Simulation summary

* tetragonal ordered Hf0.5Ti0.5C in P4/nmm: DFT-PBEsol density of states within about 0.2 eV of the Fermi level 0.150 states/eV per atom, shear modulus (Hill average) 185.6 GPa, Young's modulus (Hill average) 446.8 GPa, elastic constant C11 494.6 GPa, elastic constant C12 148.2 GPa, elastic constant C13 108.3 GPa
* V3CoB2 in Amm2: DFT-r2SCAN density 6.43 g/cm³, energy above competing phases 31 meV/atom, cohesive energy 5.82 eV/atom, states at Fermi level 0.45 per eV per atom
* hexagonal intermetallic Hf6RuAl2 in P-62m: PET-MAD, Reuss's bound at 300 K (on a structure that the potential relaxed and DFT didn't) Reuss bulk modulus at 300 K by a learned potential 109 GPa
* trigonal ordered Ga0.5Al0.5N in P3m1: GW (G0W0 from PBE) calculated smallest direct gap 4.296 eV
* CdSnTeO6 in P312: a calculation of effective masses (r2SCAN on HSE06's structure, without spin-orbit coupling) mean hole mass 4.34 mₑ, density-of-states mass of the electrons 0.27 mₑ, electron mass in the lightest direction 0.27 mₑ, electron mass in the heaviest direction 0.31 mₑ, electrons' distance to the next band at their edge 4.38 eV, density-of-states mass of the holes 8.06 mₑ
* RbNa2BaH5 in P4/mmm: the learned potential PET-MAD, at its own relaxed structure and not DFT's volume in a learned potential, at its own relaxed structure 19.17 Å³ per atom, formation energy in a learned potential, at its own relaxed structures -0.395 eV per atom, energy above rivals in a learned potential, at its own relaxed structures 8 meV per atom
* monoclinic manganese cobalt silicide MnCoSi2 in P2_1: r2SCAN+rVV10 volume 11.0 Å³ per atom
* monoclinic barium phosphide BaP3 in C2/m: r2SCAN+rVV10 density 3.89 g/cm³, energy above competing phases -41 meV/atom, cohesive energy 4.07 eV/atom
* monoclinic CsSb2F7 in P2, no spin: DFT-r2SCAN formation energy -2.59 eV per atom
* SrPt2Si2 in P4/nmm: DFT-r2SCAN volume 18.3 Å³ per atom
* cubic thorium platinum germanide ThPt4Ge12 in Im-3: DFT-r2SCAN formation energy -0.39 eV per atom
* trigonal hafnium titanium carbide Hf2TiC3 in P-3m1: DFT-PBEsol (remark: without LO-TO splitting) highest zone-center phonon frequency 681 cm⁻¹
* trigonal CaC3Cl2 in P-3m1: r2SCAN+rVV10 net magnetic moment 0.00 μB per atom
* Li2CaH4 in Cm: DFT-r2SCAN volume 10.5 Å³ per atom
* (101)-oriented orthorhombic molybdenum nickel boride MoNiB2 surface in Pnma, no spin: DFT-r2SCAN work function 4.58 eV
* orthorhombic intermetallic LiCaHg in Pnma: r2SCAN, from the optical spectrum plasma energy of the free electrons 4.29 eV
* orthorhombic TaOCl2 in Pmmn: r2SCAN+rVV10 net magnetic moment 0.00 μB per atom
* β-TeI: r2SCAN+rVV10 density-of-states mass of the electrons 0.92 mₑ, electron mass in the lightest direction 0.22 mₑ, electron mass in the heaviest direction 0.57 mₑ, electrons' distance to the next band at their edge 0.24 eV, density-of-states mass of the holes 2.04 mₑ, hole mass in the lightest direction 0.29 mₑ
* C in Fd-3m, +0.8% biaxial strain in the (001) plane: GFN1-xTB (tight binding) energy relative to the unstrained cell 2.625 meV/atom, mean in-plane stress, positive in tension 9.348 GPa
* monoclinic Fe2OF3 in C2/m: r2SCAN+U density 4.13 g/cm³, energy above competing phases 99 meV/atom
* rhombohedral ordered PbSe0.5Te0.5 in R-3m: PET-OMat-S (machine-learned potential) lowest optical phonon at the zone centre (negative if imaginary) 21.22 cm⁻¹
* tetragonal YNi2B2C in I4/mmm, Cu incorporated on the Ni sublattice, 10% Cu: DFT (LDA) density of states within about 0.4 eV of the Fermi level 0.415 states/eV per atom
* tetragonal titanium niobium rhenium carbide TiNb3Re4C2 in P4mm: DFT-r2SCAN shear modulus 157 GPa, Young's modulus 398 GPa
* cubic cesium zinc chloride Cs4ZnCl6 in Im-3m: WC hole mass (harmonic mean over directions) 2.750 m_e